Calculated properties

BaAu5 in R32 | r²SCAN | states at the Fermi level per eV per atom of its element (Ba 5d) 0.42 | states at the Fermi level per eV per atom of its element (Au 5d) 0.070
CaLa2Mn3O9 in P-3c1, No. 165 | r²SCAN+U | states at the Fermi level per eV per atom of its element (Ca 3d) 0.004 | states at the Fermi level per eV per atom of its element (La 5d) 0.005 | states at the Fermi level per eV per atom of its element (La 4f) 0.002 | states at the Fermi level per eV per atom of its element (Mn 3d) 0.24 | states at the Fermi level per eV per atom of its element (O 2p) 0.057
Cs3Cr2Se4 in C2/c, No. 15 | r²SCAN+rVV10 | states at the Fermi level per eV per atom of its element (Cr 3d) 0.51 | states at the Fermi level per eV per atom of its element (Se 4p) 0.21
Sc12Co6Zn in Im-3, No. 204 | r²SCAN | states at the Fermi level per eV per atom of its element (Sc 3d) 0.88 | states at the Fermi level per eV per atom of its element (Co 3d) 0.56 | states at the Fermi level per eV per atom of its element (Zn 3d) 0.006
6H-perovskite Ba3YIr2O9 | r²SCAN | states at the Fermi level per eV per atom of its element (Ba 5d) 0.045 | states at the Fermi level per eV per atom of its element (Y 4d) 0.021 | states at the Fermi level per eV per atom of its element (Ir 5d) 1.02 | states at the Fermi level per eV per atom of its element (O 2p) 0.22
Sc3MgN in Pm, No. 6 | r²SCAN | states at the Fermi level per eV per atom of its element (Sc 3d) 0.81 | states at the Fermi level per eV per atom of its element (N 2p) 0.044
HfNbMoZn in P4mm | r²SCAN | states at the Fermi level per eV per atom of its element (Hf 5d) 0.63 | states at the Fermi level per eV per atom of its element (Nb 4d) 1.06 | states at the Fermi level per eV per atom of its element (Mo 4d) 0.82 | states at the Fermi level per eV per atom of its element (Zn 3d) 0.021
Ni3Au2Al2 in R-3m, No. 166 | r²SCAN | states at the Fermi level per eV per atom of its element (Ni 3d) 0.57 | states at the Fermi level per eV per atom of its element (Au 5d) 0.12 | states at the Fermi level per eV per atom of its element (Al 3p) 0.36